Calculated properties

Q: What does r2SCAN+rVV10 give for Co2NbTe3 (space group P21/m, no. 11)?
A: The magnetic moment is 0.00 μB per atom.